At the AM05 level, AuCu6Si (P-6m2) shows a cell volume (8 atoms) of 97.71 Å³.
At the revPBE+D3 level, CrB-type YSi (Cmcm) shows a volume of the conventional unit cell (Z = 4) of 165.7 Å³.
At the HSE06 level, Na2PdO2 (R-3m) shows a volume of the conventional unit cell (hexagonal axes, 15 atoms) of 242.6 Å³ and a volume per atom of 16.17 Å³.
According to MACE-MPA-0 (machine-learned potential), Co2 Cu2 Ni1 (R3m) has a conventional cell volume (hexagonal axes, 15 atoms) of 170.0 Å³ and a volume per atom of 11.34 Å³.
At the r2SCAN level, In3 Pd1 Y1 (Pnma) shows a cell volume V of 458.2 Å³, a number of atoms in the cell of 20 and a volume per atom of 22.91 Å³.
According to PET-OMat-S (machine-learned potential), Nb3 Ru3 V2 (Amm2) has a unit cell volume (Z = 2) of 246.6 Å³ and a volume per atom of 15.41 Å³.
According to PBEsol, C2 Ta1 W1 (C2/m) has a volume of the unit cell (Z = 4) of 170.1 Å³ and a volume per atom of 10.63 Å³.
According to PET-MAD-S 1.6 (machine-learned potential), Ba1 O6 Sr1 Ti2 (Cm) has a conventional cell volume (20 atoms) of 249.5 Å³.
According to MACE-MPA-0 (machine-learned potential), CoNi3Ag2 (P2/m) has a volume of the conventional unit cell (6 atoms) of 80.20 Å³ and a volume per atom of 13.37 Å³.
According to GFN1-xTB (tight binding), As1 In6 P5 (C222) has a unit cell volume (24 atoms) of 643.9 Å³.
According to r2SCAN, ScTiO (P4/nmm) has a cell volume of 80.04 Å³ and a number of formula units Z of 2.
According to r2SCAN+D3(BJ), C1 Nb2 S1 Te1 (P3m1) has a unit cell volume of 87.70 Å³, a number of atoms in the cell of 5 and a volume per atom of 17.54 Å³.
According to EAM (force field), Ni3 W4 (P6/mmm) has a unit-cell volume of 99.67 Å³ and a number of formula units Z of 1.
According to r2SCAN, Ba1 O6 Si2 Sr1 (C2/c) has a volume of the unit cell of 581.2 Å³ and a number of formula units Z of 4.
At the PBEsol level, Ge2 Ir1 Y1 (Cmcm) shows a unit cell volume of 304.2 Å³ and a number of formula units Z of 4.
At the r2SCAN level, As1 Pr1 Te1 (Pnma) shows a unit-cell volume (12 atoms) of 336.0 Å³.
According to LDA, Cd1 Se3 Zn2 (P3m1) has a unit cell volume of 286.8 Å³ and a number of formula units Z of 2.
At the B3LYP level, Cd15 Mg1 Se16 (Im-3m) shows a unit cell volume of 1542 Å³ and a number of formula units Z of 2.
According to HSE06, Cd6Ni (R-3) has a volume of the unit cell (hexagonal axes) of 407.2 Å³ and a number of formula units Z of 3.
According to PBE+D3, Sr2CuO2Cl2 (I4/mmm) has a volume of the unit cell (Z = 2) of 244.6 Å³.
At the HSE06 level, Hg1 Mg5 S1 Te5 (Pmm2) (remark: doubtful: two programs disagree under PBEsol) shows a volume of the unit cell of 381.2 Å³ and a number of atoms in the cell of 12.
At the r2SCAN+rVV10 level, Co3 Mo1 Si5 (I-4m2) shows a unit cell volume (18 atoms) of 234.7 Å³ and a volume per atom of 13.04 Å³.
At the BLYP level, LiI (Fm-3m) shows a volume of the conventional unit cell of 235.8 Å³ and a number of atoms in the cell of 8.
According to r2SCAN+rVV10, Au1 Pt1 (R-3m) has a volume of the unit cell (hexagonal axes, 6 atoms) of 96.48 Å³.
According to MACE-MPA-0 (machine-learned potential), HfZr2Nb2O10 (R-3m) has a cell volume V (hexagonal axes) of 494.0 Å³ and a number of formula units Z of 3.
At the r2SCAN+rVV10 level, I12 Rh1 Tb7 (R-3) shows a unit cell volume (hexagonal axes, Z = 3) of 2215 Å³.
At the r2SCAN+rVV10 level, Al2 O5 Sn1 (C2/c) shows a volume of the unit cell (32 atoms) of 309.4 Å³ and a volume per atom of 9.670 Å³.
According to PBEsol, Co3 Fe3 Ni2 (Pmmm) has a unit cell volume of 85.75 Å³, a number of atoms in the cell of 8 and a volume per atom of 10.72 Å³.
According to HSE06, Ca1 Ga3 La2 (P4/mmm) has a unit cell volume (Z = 1) of 157.1 Å³.
According to PBEsol, Ge1 N4 Sn2 (R3m) has a volume of the conventional unit cell (hexagonal axes) of 510.1 Å³ and a number of formula units Z of 6.
According to r2SCAN, Sc6SbAs3Se2 (C2) has a unit-cell volume of 510.7 Å³ and a number of atoms in the cell of 24.
At the PBEsol level, Fe3 Pb2 (R-3m) shows a unit cell volume (hexagonal axes) of 502.4 Å³, a number of atoms in the cell of 30 and a volume per atom of 16.75 Å³.